r2SCAN meta-GGA gives MoNiO3 [R-3] a cell volume V (hexagonal axes, 30 atoms) of 305.0 Å³ and a volume per atom of 10.17 Å³.

PET-OMAD-S (machine-learned potential) predicts that Sc5C [R-3m] has a cell volume V (hexagonal axes, 18 atoms) of 370.9 Å³.

PET-OMAD-S (machine-learned potential) gives BiZr [P4/nmm] a cell volume V of 97.44 Å³, a number of atoms in the cell of 4 and a volume per atom of 24.36 Å³.

r2SCAN meta-GGA gives IrFe2 [P-3m1] a cell volume V of 78.18 Å³, a number of atoms in the cell of 6 and a volume per atom of 13.03 Å³.

PET-OMAD-S (machine-learned potential) gives CsKAgBiBr6 [F-43m] a cell volume V (40 atoms) of 1388 Å³ and a volume per atom of 34.70 Å³.

DFT-LDA predicts that SnCoLa [P4/nmm] has a cell volume V (Z = 2) of 133.7 Å³ and a volume per atom of 22.28 Å³.

DFT-LDA predicts that InScYN3 [Cmmm] has a cell volume V (Z = 4) of 299.5 Å³.

HSE06 hybrid DFT predicts that PbBaNCl [Pmm2] has a cell volume V (Z = 1) of 109.8 Å³ and a volume per atom of 27.44 Å³.

r2SCAN meta-GGA gives ScTeCl [Pmmn] a cell volume V of 179.7 Å³ and a number of formula units Z of 2.

r2SCAN meta-GGA gives Au3LiNa4O4 [Fmm2] a cell volume V of 788.2 Å³ and a number of atoms in the cell of 48.

r²SCAN+rVV10 gives SrK2Br4 [Pbam] a cell volume V of 497.3 Å³ and a number of atoms in the cell of 14.

GGA-PBEsol predicts that AgLi4 [I4/m] has a cell volume V (10 atoms) of 167.4 Å³.

GGA-PBEsol predicts that In2PAs [P-4m2] has a cell volume V (4 atoms) of 107.1 Å³.

GGA-PBEsol gives Al2V6NbTa3 [R3m] a cell volume V (hexagonal axes) of 532.6 Å³ and a number of atoms in the cell of 36.

r2SCAN meta-GGA predicts that AlGa7Ca4O16 [P2_1] has a cell volume V (56 atoms) of 723.5 Å³.

r²SCAN+D3(BJ)-ATM gives Sr6AsN [C2/m] a cell volume V (Z = 2) of 627.9 Å³.

r²SCAN+rVV10 gives Y2SbSe [Pmmn] a cell volume V of 212.9 Å³ and a number of formula units Z of 2.

r2SCAN meta-GGA gives Ag6Mg9Sb8 [F-43m] a cell volume V (Z = 4) of 2361 Å³ and a volume per atom of 25.66 Å³.

DFT-LDA gives BaIr2B2 [Fddd] a cell volume V (Z = 8) of 623.3 Å³.

GGA-PBEsol gives Zn2ScPd3 [P4/mmm] a cell volume V (Z = 1) of 89.46 Å³.

DFT-LDA gives SnPtNb [P6_3/mmc] a cell volume V of 103.4 Å³ and a number of atoms in the cell of 6.

r2SCAN meta-GGA gives TiNb2HfO8 [Pm] a cell volume V (12 atoms) of 139.8 Å³.

optB88-vdW predicts that PtHfS3Se [Cm] has a cell volume V (Z = 2) of 266.0 Å³.

r²SCAN+rVV10 predicts that CsRbHfTe3 [C2/c] has a cell volume V (Z = 4) of 1005 Å³.

DFT-LDA predicts that L11 CuPt has a cell volume V (hexagonal axes) of 78.28 Å³ and a number of formula units Z of 3.

SCAN+rVV10 gives ZnRh2Nb [I4/mmm] a cell volume V (Z = 2) of 114.6 Å³.

GGA-PBEsol gives Ga2YLaO6 [P4/mmm] a cell volume V of 113.9 Å³, a number of atoms in the cell of 10 and a volume per atom of 11.39 Å³.

r2SCAN meta-GGA gives AgLiF6 [R-3] a cell volume V (hexagonal axes, Z = 3) of 284.9 Å³.

GGA-PBEsol gives Zn3N2 [P-3m1] a cell volume V of 53.94 Å³ and a number of formula units Z of 1.

GFN1-xTB (tight binding) predicts that hcp Cu [P63/mmc] has a cell volume V (2 atoms) of 28.01 Å³.

GGA-PBEsol predicts that TlNb2 [I4/mmm] has a cell volume V (6 atoms) of 115.0 Å³.

r²SCAN+U+rVV10 predicts that VTlSbCl6 [P312] has a cell volume V of 265.1 Å³ and a number of atoms in the cell of 9.